DFT results

| formula | symmetry | case | functional | remark | result |
|---|---|---|---|---|---|
| Be$_3$TeSe$_2$ | Cc | temperature: 300, grain: 20 | r2SCAN+rVV10 | - | lattice thermal conductivity along the most conductive direction at 300 K (BTE, r2SCAN) 44.48 W/(m·K); average LTC at 300 K excluding isotope scattering, from r2SCAN Boltzmann transport calculations 64.29 W/(m·K); four-phonon scattering fraction for heat-carrying modes at 300 K from the Boltzmann transport equation with r2SCAN 5.5 %; phonon mean free path at 50% cumulative lattice thermal conductivity at 300 K (BTE, r2SCAN) 219.5 nm; κ$_{lat}$ along the a axis at 300 K from the phonon Boltzmann equation in r2SCAN 43.18 W/(m·K); r2SCAN lattice thermal conductivity κ$_L$ in the b direction at 300 K from the phonon Boltzmann equation 38.77 W/(m·K) |
| Ti$_2$Nb$_6$Pt | C2/m | - | DFT (r2SCAN) | - | ε′(633 nm) -9.5; imaginary part of the dielectric constant at a wavelength of 633 nm 31 |
| Cs2Li4SbAs | Pmm2 | - | r2SCAN+rVV10 | - | energy separation between the two highest valence bands 0.31 eV |
| RbInO$_2$ | R$\bar{3}$m | - | CAM-B3LYP | - | calculated bandgap 6.6 eV |
| LaMnAl$_4$ | Pmma | - | DFT (r2SCAN) | - | elastic constant C$_{11}$ 144 GPa; elastic constant C$_{12}$ 53.9 GPa; elastic constant C$_{13}$ 30.6 GPa; elastic constant C$_{22}$ 140 GPa; elastic constant C$_{23}$ 36.3 GPa; elastic constant C$_{33}$ 129 GPa |
| PtSe2 | Pbca | - | r2SCAN + spin-orbit coupling | - | valence-band spin-splitting energy 0.00 meV; linear-in-k valence-band spin-splitting parameter 0.00 eV Å; conduction-band spin splitting Δ$_c$ 0.00 meV; conduction-band spin-splitting constant α 0.00 eV Å |
| P63mc GaN(11-20) on F-43m AlP(110) | - | - | r2SCAN+rVV10 | - | work of separation (WoS) 1.69 J m-2; shortest interatomic distance across the interface 1.79 angstrom; interface dipole potential -0.685 eV |
| WRu$_2$Ga | P4/mmm | - | MACE-MPA-0 (machine-learned potential) | without LO-TO splitting | highest phonon wavenumber at q = 0 (without LO–TO splitting) 193 cm⁻¹ |
| RbPaCl$_{14}$ | P1 | - | r2SCAN+rVV10 | - | electric field gradient (EFG) V$_{zz}$ at rubidium nuclei -1.61 ×10²¹ V/m²; Rb-site field-gradient asymmetry parameter 0.77; absolute value of the nuclear quadrupole coupling constant of rubidium 5.21 MHz; highest Rb NQR frequency 2.85 MHz |
| CsAgScCl$_6$ | C2 | - | hybrid DFT (HSE06) | - | maximum absolute site-projected moment within Ag spheres 0.43 μB; maximum absolute site-projected moment within Cl spheres 0.14 μB |
| MoRh$_5$ | Cmmm | - | DFT (r2SCAN) | - | width of the hyperbolic region 0.00 eV; mean imaginary part of the interband dielectric function from 800 to 2500 nm 103 |
| BaEuAg$_2$Te$_2$F$_2$ | P4mm | - | r2SCAN shifted to the HSE06 gap | - | calculated excess of the optical onset over the energy gap 0.57 eV; absorption threshold for vertical transitions at α = 10 μm⁻¹ 2.92 eV; α$_{direct}$ at λ = 589 nm 0.00 per μm; ideal PCE at 0.5 μm absorber thickness (direct transitions only) 10.8 % |
| Cu$_3$Mg$_2$SbO$_6$ | R$\bar{3}$c | at 600 kelvin | DFT (r2SCAN) | - | third-order force as a percentage of the second-order force for classical thermal displacements 23; 4ph percentage of the scattering rate of heat-carrying modes 22; off-diagonal contribution to lattice thermal conductivity in percent 10 |
| MnCo2As | I-4m2 | (001) surface | DFT (r2SCAN) | - | work function Φ 4.4 eV |
| MnPd$_6$In | P4/mmm | - | DFT (r2SCAN) | - | shear modulus 46.7 GPa; Young's modulus E 128 GPa; Poisson ratio (ν) 0.37; mass density 10.9 g/cm³; bulk modulus 162 GPa; elastic anisotropy index Aᵁ 1.8 |
| Mn13Fe3 | Amm2 | +2.4% biaxial strain in the (100) plane | hybrid DFT (HSE06) | - | calculated bandgap 0.0 eV |
| NbW2RuN4 | P3m1 | - | SOGGA | - | electronic DOS in a window of about ±0.2 eV centered on the Fermi energy 0.482 states/eV per atom |
| SrMgCrF$_7$ | P2$_1$/c | - | r2SCAN+U | - | ΔH$_f$ -3.6 eV/atom |
| Nb3Ru4Cu | I4/mmm | - | DFT (r2SCAN) | - | ε′(633 nm) 11; imaginary part of the dielectric constant at a wavelength of 633 nm 43 |
| Na$_2$CeNpS$_4$ | P2/m | - | DFT (r2SCAN) | - | effective electron mass at 10° to the [10$\bar{1}$] direction 1.0 m_0; effective electron mass at 11° to the [101] direction 1.2 m_0; b-axis electron effective mass 1.3 m_0 |
| La2NiGeO6 | C2/m | Si substituting for Ge, 1 in 4 | DFT (r2SCAN) | not the ground state | unit-cell parameter a 9.453 angstrom; unit-cell edge length b 5.440 angstrom; lattice parameter c 5.520 angstrom; average nearest-neighbor distance at the 6-coordinate dopant site 1.809 angstrom; relative variation of the volume per atom -1.332 % |
| L12 Ni$_3$Sn | Pm$\bar{3}$m | - | PBEsol + spin-orbit coupling | - | relative increase in electrical resistivity with temperature at 300 K 0.36 % per K; resistivity ρ at T = 77 K 5.0 μΩ-cm; resistivity of a 8 nm nanowire along the most favorable of the three axes at 300 K 79 μΩ-cm; current-weighted carrier mean free path ℓ (300 K) 19 nm; Drude relaxation time at 300 K 51 fs; κ$_{el}$ at 300 K from the Wiedemann–Franz relation 22 W/(m·K) |
| Sc$_3$ZnGa$_2$ | P$\bar{3}$m1 | - | DFT (r2SCAN) | - | ΔH$_f$ -0.6 eV/atom |
| Sr2InRuO6 | P21/c | - | DFT (r2SCAN) | - | elastic constant C$_{11}$ 245 GPa; elastic constant C$_{12}$ 125 GPa; elastic constant C$_{13}$ 120 GPa; elastic constant C$_{22}$ 240 GPa; elastic constant C$_{23}$ 99.4 GPa; elastic constant C$_{33}$ 265 GPa |